DFT results

Compound & Symmetry & Functional & Unit-cell volume (hexagonal axes, Z = 3) [Å³] & Volume per atom [Å³] \\
\hline
AlN4Y3 & R3m, No. 160 & MACE-MPA-0 (machine-learned potential) & 401.4 & 16.73 \\